{"formula": "W3FeB3", "sg": "Cmcm", "xc": "r²SCAN", "modulus of rigidity [GPa]": 202, "Young's modulus of elasticity [GPa]": 505}
{"formula": "rhodium monoarsenide", "sg": "Pnma", "xc": "GGA-PBEsol", "modulus of rigidity [GPa]": 69, "Young's modulus of elasticity [GPa]": 183}